| Compound | Space group | Case | Theory | Remark | Result | expt. |
|---|---|---|---|---|---|---|
| C8H16Cl2O4Pu | P-1 | - | r2SCAN+rVV10 | - | magnetisation 0.073 T | - |
| orthorhombic Ta3V intermetallic | Cmcm | - | r²SCAN | - | field gradient Vzz (V) 0.25 ×10²¹ V/m²; field gradient's asymmetry (V) 0.84; quadrupole coupling size (V) 0.316 MHz; highest NQR line (V) 0.063 MHz | - |
| hexagonal Mg(0001) on rock-salt LiF(100) | - | - | r2SCAN+rVV10 with HSE06 band edges | this method failed a lab check: a barrier's change between two metals on one substrate | electron barrier 5.73 eV; hole barrier 6.12 eV | - |
| C11b Hf2Cu | - | - | vdW-DF-cx | - | lattice constant a 3.141 Å; lattice constant c 11.010 Å | a = 3.164, c = 11.153 Å (C11b) |
| orthorhombic NaTaO3 | Pnma | - | r²SCAN | - | hole mass (along b) 3.7 m_e; hole mass (along a) 5.1 m_e; hole mass (along c) 5.5 m_e | - |
| RTP (RbTiO(PO4)) | - | N_O center, site 4a at 0.11 0.81 0.53 | r2SCAN with HSE06 band edges | - | zero phonon line (electron capture at charge 0) 2.43 eV; relaxation energy (electron capture at charge 0) 1.37 eV; mean phonon energy (electron capture at charge 0) 75 meV; lower bound on the Huang Rhys factor (electron capture at charge 0) 18.4; classical barrier to nonradiative capture (electron capture at charge 0) 0.20 eV; emission peak if radiative (electron capture at charge 0) 1.06 eV | - |
| Au(111) coating on Mg-terminated aluminium diboride-structured MgB2(0001) | - | - | r2SCAN+rVV10 | this method failed its lab check | work of separation 3.21 J/m²; work of adhesion (at most twice the metal's surface energy) 2.45 J/m²; contact angle 0 degrees | - |
| trigonal rubidium yttrium zinc chloride (RbYZnCl6) | P-31c | - | r2SCAN+rVV10 | - | electron effective mass 1.60 electron masses | - |
| hexagonal indium hafnium nitride (InHf4N3) | P6_3/mmc | (0001)-oriented surface | RPBE | - | adsorption energy of H by RPBE -1.16 eV; adsorption energy of N by RPBE -2.42 eV; adsorption energy of H less that of N by RPBE 1.254 eV | - |
| ZrRuFeSn | F-43m | +1.6% uniaxial strain along [110] | r²SCAN | - | lowest optical phonon at the zone centre (negative if imaginary) 184.5 cm⁻¹ | - |
| trigonal strontium nickel copper silicide (Sr2Ni3CuSi2) | P3m1 | - | r²SCAN | - | mean Bader charge (Sr) 1.35 e; mean Bader charge (Ni) -0.60 e; mean Bader charge (Cu) -0.41 e; mean Bader charge (Si) -0.24 e | - |
| orthorhombic ordered Sn0.25Ge0.75O2 | Immm | Ge_Sn center | DD-RSH-CAM | - | emission width at 300 K (electron capture at charge +1) 0.78 eV | - |
| TeO2–Li2O–ZnO glass (65 mol% TeO2, 15 mol% Li2O, 20 mol% ZnO) | - | - | r2SCAN+rVV10 | a learned potential made the glass; this method failed its lab check; its conductivities tend to be low | Allen-Feldman thermal conductivity (600 K) 0.565 W/(m K) | - |
| monoclinic yttrium platinum silicide (Y2Pt6Si) | C2/m | - | r²SCAN | - | permittivity at 633 nm (ε1) -1.8; permittivity at 633 nm (ε2) 24 | - |
| largely disordered IrTi on amorphous HfO2 with 7 O/nm² between them | - | - | r2SCAN with HSE06 band edges | a learned potential made the glass; doubtful | hole barrier 3.398 eV | - |
| orthorhombic In3GeO6 | Cmc2_1 | - | r²SCAN | - | magnetic moment 0.00 μB per atom | - |
| Cr(110) coating on Al-terminated γ-LiAlO2-structured LiAlO2(101) | - | - | r2SCAN+rVV10 | - | spacing 1.45 Å | - |
| trigonal NiCu2Zn6 intermetallic | P-3m1 | - | r²SCAN | - | field gradient Vzz (Ni) -0.82 ×10²¹ V/m²; field gradient's asymmetry (Ni) 0.00; quadrupole coupling size (Ni) 3.22 MHz; highest NQR line (Ni) 1.61 MHz; field gradient Vzz (Cu) 0.07 ×10²¹ V/m²; field gradient's asymmetry (Cu) 0.00 | - |
| tetragonal sodium platinum hydride (Na2PtH4) | I4/mmm | carriers: electrons | a thermal average over PBEsol's bands (fitted to HSE06's, with spin-orbit coupling) | - | electrons' conductivity mass on HSE06's bands 0.530 mₑ | - |
| rhombohedral AgNO3 | R-3c | +3% shear strain between [0001] and [11-20] | PET-OMat-S+D3(BJ) (machine-learned potential) | - | energy relative to the unstrained cell 0.409 meV/atom; shear stress 0.322 GPa | - |
| monoclinic Ca6MgAg5 intermetallic | P2/m | - | r²SCAN | - | shear modulus 12.6 GPa; Young's modulus 33.9 GPa; Poisson ratio 0.35; density 4.29 g/cm³; hydrostatic bulk modulus 36.5 GPa; universal anisotropy index 0.08 | - |
| rhombohedral lead tin sulfide (PbSnS2) | R-3m | +1% biaxial strain in the (0001) plane | PBEsol | - | lowest optical phonon at the zone centre (negative if imaginary) 26.14 cm⁻¹ | - |
| Zr3TaN4 | R-3m | - | r²SCAN | - | bulk modulus 283 GPa | - |
| tetragonal aluminum nickel phosphide (AlNiP) | P4/nmm | - | HSE06 | - | theoretical band gap 0.00 eV | - |